[DFT-PBE] TmPtTl [P-62m]: unit cell volume (Z = 3) = 198.1 Å³
[DFT (r2SCAN)] Ba2Ag [P-3m1]: unit cell volume (Z = 1) = 158.1 Å³